crystal & space group & theory & result \\
\hline
RhAsSe & Pca2$_1$, No. 29 & r²SCAN & density of states effective mass for electrons 1.2 mₑ; CB effective density of states at room temperature 3.2e+19 cm⁻³; energy separation between the two lowest conduction bands 0.00 eV; effective mass of holes 0.46 mₑ; hole DOS effective mass 1.9 mₑ; valence-band effective DOS at room temperature 6.3e+19 cm⁻³ \\
GdSc$_3$(BO$_3$)$_4$ & P$\bar{1}$, No. 2 & r²SCAN & density of states effective mass for electrons 1.5 mₑ; CB effective density of states at room temperature 4.7e+19 cm⁻³; energy separation to the next conduction band of the same spin 0.07 eV; separation between E$_c$↑ and E$_c$↓ 0.03 eV; effective mass of holes 2.1 mₑ; hole DOS effective mass 2.5 mₑ \\
Rb4PtP2 & R-3m & r²SCAN+rVV10 & density of states effective mass for electrons 1.8 mₑ; CB effective density of states at room temperature 6e+19 cm⁻³; energy separation to the next conduction band of the same spin 0.20 eV; effective mass of holes 4.7 mₑ; hole DOS effective mass 6.5 mₑ; valence-band effective DOS at room temperature 4.2e+20 cm⁻³ \\
KFeF3 & Cmmm & r²SCAN+U & density of states effective mass for electrons 1.1 mₑ; CB effective density of states at room temperature 3.1e+19 cm⁻³; energy separation to the next conduction band of the same spin 0.18 eV; hole DOS effective mass 29 mₑ; valence-band effective DOS at room temperature 4e+21 cm⁻³; spacing between the uppermost valence band and the next one of like spin 1.89 eV \\
BaMnO(BO$_3$) & Pnma, No. 62 & r²SCAN+U & density of states effective mass for electrons 3.1 mₑ; CB effective density of states at room temperature 1.4e+20 cm⁻³; energy separation to the next conduction band of the same spin 0.03 eV; separation between E$_c$↑ and E$_c$↓ 1.29 eV; effective mass of holes 1.7 mₑ; hole DOS effective mass 1.2 mₑ \\
Sr3FeMoO7 & I4mm & r²SCAN+U & density of states effective mass for electrons 20 mₑ; CB effective density of states at room temperature 2.3e+21 cm⁻³; energy separation to the next conduction band of the same spin 0.00 eV; effective mass of holes 1.6 mₑ; hole DOS effective mass 2.7 mₑ; valence-band effective DOS at room temperature 1.1e+20 cm⁻³ \\
Li$_2$UO$_3$ & Cmmm, No. 65 & r²SCAN+U & density of states effective mass for electrons 5.1 mₑ; CB effective density of states at room temperature 2.9e+20 cm⁻³; energy separation to the next conduction band of the same spin 0.08 eV; effective mass of holes 20 mₑ; hole DOS effective mass 16 mₑ; valence-band effective DOS at room temperature 1.6e+21 cm⁻³ \\
Ba$_6$Y$_2$Ga$_4$O$_{15}$ & P2/c, No. 13 & r²SCAN & density of states effective mass for electrons 0.49 mₑ; CB effective density of states at room temperature 8.7e+18 cm⁻³; energy separation between the two lowest conduction bands 0.16 eV; effective mass of holes 13 mₑ; hole DOS effective mass 11 mₑ; valence-band effective DOS at room temperature 9e+20 cm⁻³ \\
Ba$_3$Pb$_2$MgO$_6$ & P$\bar{3}$m1, No. 164 & r²SCAN & density of states effective mass for electrons 0.80 mₑ; CB effective density of states at room temperature 1.8e+19 cm⁻³; energy separation between the two lowest conduction bands 2.22 eV; effective mass of holes 4.4 mₑ; hole DOS effective mass 6.1 mₑ; valence-band effective DOS at room temperature 3.8e+20 cm⁻³ \\
KAu2AsS4 & I222 & r²SCAN+rVV10 & density of states effective mass for electrons 1.5 mₑ; CB effective density of states at room temperature 4.5e+19 cm⁻³; energy separation between the two lowest conduction bands 1.21 eV; effective mass of holes 0.59 mₑ; hole DOS effective mass 0.71 mₑ; valence-band effective DOS at room temperature 1.5e+19 cm⁻³ \\
iron oxyfluoride & Pmn2$_1$, No. 31 & r²SCAN+U & density of states effective mass for electrons 17 mₑ; CB effective density of states at room temperature 1.7e+21 cm⁻³; energy separation to the next conduction band of the same spin 0.06 eV; effective mass of holes 3.0 mₑ; hole DOS effective mass 9.0 mₑ; valence-band effective DOS at room temperature 6.8e+20 cm⁻³ \\
Ba2UF8 & I4/mmm & r²SCAN+U & density of states effective mass for electrons 29 mₑ; CB effective density of states at room temperature 3.8e+21 cm⁻³; energy separation to the next conduction band of the same spin 0.00 eV; separation between E$_c$↑ and E$_c$↓ 1.09 eV; hole DOS effective mass 28 mₑ; valence-band effective DOS at room temperature 3.8e+21 cm⁻³ \\